Calculated properties

Sc2Hf3NbN6 (space group C2/m) | DFT-HSE06 | density of states within about 0.4 eV of the Fermi level 0.203 states/eV per atom
Ra2Os7O18 (space group #2), Mössbauer hyperfine parameters of 189Os | DFT-r2SCAN | mean isomer shift against a source of ¹⁸⁹Ir 0.37 mm/s
monoclinic SrNb2O6 | DFT-r2SCAN | bulk modulus 119 GPa
HfRuSn (space group #62) | DFT-r2SCAN | colour CIELAB (L*) 76 | colour CIELAB (a*) 1 | colour CIELAB (b*) 3 | colour CIELAB (C*) 3